Calculated properties

formula	space group	functional	result
tetragonal Ti$_{3}$GaN	P4/mbm, tetragonal	r²SCAN	main component V$_{zz}$ of the EFG tensor at Ga 4.98 ×10²¹ V/m²; (V$_{xx}$ − V$_{yy}$)/V$_{zz}$ at the Ga site 0.76; absolute value of eQV_zz/h at the gallium nucleus 20.6 MHz; highest zero-field quadrupole resonance frequency of the Ga nuclei 11.2 MHz; main component V$_{zz}$ of the EFG tensor at N 1.92 ×10²¹ V/m²; (V$_{xx}$ − V$_{yy}$)/V$_{zz}$ at the N site 0.00
rhombohedral ordered Ga$_{0.5}$Al$_{0.5}$As$_{0.25}$Sb$_{0.75}$	R3m, rhombohedral	PET-OMat-S (machine-learned potential)	volume 28.6 Å³/atom